First-principles data

crystal & space group & case & theory & result & lab value \\
\hline
Sr$_4$AgCu$_3$ & #25 & +1% uniaxial strain along [100] & CHGNet 0.3.0 (machine-learned potential) & E(ε) − E(0) 0.184 meV/atom; σ$_{uniaxial}$ (tensile > 0) 0.198 GPa & - \\
CeGeSe4Tl2 & P2/m, #10 & - & r²SCAN+rVV10 & m$_e$*[010] 9.7 m₀; m$_e$* (2° from [101]) 39 m₀ & - \\
palladium & - & - & GGA-PBEsol & bulk modulus B 205 GPa & bulk modulus = 181 GPa (fcc, 298 K) \\
Hf$_4$MnRu$_5$ & #123 & - & r²SCAN & stiffness coefficient c$_{11}$ 375 GPa; stiffness coefficient c$_{12}$ 119 GPa; stiffness coefficient c$_{13}$ 112 GPa; stiffness coefficient c$_{33}$ 371 GPa; stiffness coefficient c$_{44}$ 85.4 GPa; stiffness coefficient c$_{66}$ 92.6 GPa & - \\